r2SCAN+rVV10 run on La2PtTe (R-3m) finished: conventional cell volume (hexagonal axes, Z = 3) = 369.2 Å³
HSE06+D3(BJ) run on monoclinic Ti2SSeTe2 (Pm) finished: conventional cell volume (6 atoms) = 131.6 Å³
DFT (r2SCAN) run on hexagonal PtSrAs (P6_3/mmc) finished: conventional cell volume = 142.0 Å³, number of atoms in the cell = 6, volume per atom = 23.67 Å³
hybrid DFT (HSE06) run on rhombohedral sodium lanthanum titanate (NaLaTi2O6) (R32) finished: conventional cell volume (hexagonal axes, 30 atoms) = 342.0 Å³
MACE-MPA-0 (machine-learned potential) run on cubic lithium nitride (Li3N) (Pm-3m) finished: conventional cell volume (Z = 1) = 58.34 Å³, volume per atom = 14.58 Å³
DFT (r2SCAN) run on SrCa2Ga2Si2 (Immm) finished: conventional cell volume (Z = 2) = 343.8 Å³, volume per atom = 24.56 Å³
PET-OMAD-S (machine-learned potential) run on monoclinic GaAlSSe2 (Cc) finished: conventional cell volume = 470.6 Å³, number of atoms in the cell = 20
OFR2 run on tetragonal CuMg4 (I4/m) finished: conventional cell volume (Z = 2) = 189.8 Å³, volume per atom = 18.98 Å³
GAM run on monoclinic Zn2Sr3P4 (C2/m) finished: conventional cell volume = 422.1 Å³, number of formula units Z = 2
DFT (r2SCAN) run on Gd3In5O12 (Ia-3d) finished: conventional cell volume = 2243 Å³, number of formula units Z = 8
PBE0 run on Sr2ZrGeO6 (I4/m) finished: conventional cell volume (20 atoms) = 246.8 Å³
DFT (PBEsol) run on WPt6Ga (P4/mmm) finished: conventional cell volume = 119.7 Å³, number of atoms in the cell = 8